r2SCAN gives Co2RhSe4 (space group #2) a modulus of elasticity in shear of 50.5 GPa, a Young's modulus of 127 GPa, a ν of 0.26, a theoretical density of 7.25 g/cm^3, a bulk modulus under hydrostatic loading of 86.4 GPa and a universal anisotropy index A^U of 0.73.